| crystal | space group | system | theory | remark | result |
|---|---|---|---|---|---|
| (La<sub>0.375</sub>Lu<sub>0.625</sub>)<sub>2</sub>O<sub>3</sub> | Ia-3 | substitutionally disordered alloy | HSE06 | - | calculated band gap 5.01 eV |
| BaSr2O3 | P-3m1 | Ba vacancy | r2SCAN with HSE06 band edges | further charges may be stable | emission width at 300 K (electron capture at charge -1) 0.54 eV |
| Ni2SeS | P3m1 | - | r²SCAN | - | nearest neighbours (Ni–S) 2.16 Å; nearest neighbours (Ni–Se) 2.32 Å |
| GaVTi | P4/nmm | - | r²SCAN | - | formation energy -0.32 eV/atom |
| MnCo<sub>3</sub>S<sub>4</sub> | P-43m | - | r2SCAN+U and HSE06 | signs depend on the cell's orientation | piezoelectric stress coefficient (e14) -0.23 C/m² |
| C<sub>16</sub>H<sub>11</sub>N<sub>3</sub>PtS<sub>4</sub> | P-1 | - | r2SCAN+rVV10 | - | cohesive energy with spin-orbit coupling 5.08 eV/atom |
| Sc<sub>3</sub>SbTe<sub>3</sub> | I4<sub>1</sub>32 | - | r2SCAN+rVV10 | - | volume 28.4 Å³/atom |
| RhPtIn2 | P4/mmm | - | r²SCAN | - | resistivity times mean free path along worst axis 29.6 ×10⁻¹⁶ Ω m² |
| MoBa<sub>2</sub>N<sub>2</sub> | P-1 | - | r²SCAN | - | largest atomic moment 0.09 μB; magnetisation 0.00 T; size of the spin polarisation at Fermi level 0.00 % |
| CrMn<sub>15</sub>O<sub>32</sub> | C2/m | - | r2SCAN+U | - | electron mass (along a) 14 m_e; electron mass (along b) 14 m_e |
| SnHfNiS<sub>3</sub> | Cmcm | - | r2SCAN+rVV10 | - | electron mass (along a) 0.25 m_e; electron mass (along c) 0.82 m_e; electron mass (along b) 16 m_e |
| Co<sub>3</sub>As<sub>2</sub>O<sub>8</sub> | I-4 | - | r2SCAN+U | - | nearest neighbours (As–O) 1.67 Å; nearest neighbours (Co–O) 2.03 Å |